Computed values

Cu3Au-type Pt3Ti, +1% uniaxial deformation along [111] by PET-OMat-S (machine-learned potential) → energy relative to the unstrained cell 1.547 meV/atom, uniaxial stress, positive in tension 3.203 GPa
ordered InAs0.25Sb0.75 (I-42m) by HSE → computed band gap 0.3 eV
AgCuGa2Te2Se2 (C2) by r2SCAN+rVV10 → formation energy -0.4 eV per atom
ZnSe (zinc selenide) (P6_222) by HSE06+D3 → computed least direct gap 1.93 eV, density 6.01 g/cm³, energy above competing phases 138 meV/atom [experiment: ZnSe (F-43m): density 5.27 g/cm³ (Irtran 4); ZnSe (zincblende, F-43m): band gap 2.7 eV (298 K)]
Ru2TiY (P4/mmm) by r²SCAN → states at the Fermi level per eV per atom of its element (Y 4d) 0.30, states at the Fermi level per eV per atom of its element (Ti 3d) 0.31, states at the Fermi level per eV per atom of its element (Ru 4d) 0.29
Co3Ge (Pm-3m) by r²SCAN → mean Bader basin volume (Co) 11.0 Å³, mean Bader basin volume (Ge) 13.5 Å³
cubic BAs(110) with a C49 ZrSi2(010) overlayer by r2SCAN+rVV10 with HSE06 band edges (remark: this method failed a lab check: a barrier's change between two metals on one substrate) → electron barrier 1.55 eV, hole barrier 0.200 eV
FeCuLiO4 (Imma) by r2SCAN+U → quadrupole coupling size (Cu) 88.1 MHz, highest NQR line (Cu) 44.4 MHz, field gradient Vzz (Fe) -4.23 ×10²¹ V/m², field gradient's asymmetry (Fe) 0.74
CrSiF6 (P-1), evaluated at temperature T = 600 K by r2SCAN+U → cubic forces at classical thermal displacements percent of harmonic 21, four phonon percent of heat carrying phonons scattering 36, tunnelling percent of conductivity 23
Rh2FeSe4 (C2/m) by r²SCAN → log moment slope with log volume 0.34, hydrostatic bulk modulus 76.3 GPa
Rh2GeSb (P2_1/m) by r²SCAN → states at the Fermi level 0.17 per eV per atom
ScAg2LiF6 (P2_1/c) by r2SCAN + SOC → valence spin splitting 0.00 meV, valence spin splitting coefficient α 0.00 eV Å, conduction spin splitting 0.00 meV, conduction spin splitting coefficient α 0.00 eV Å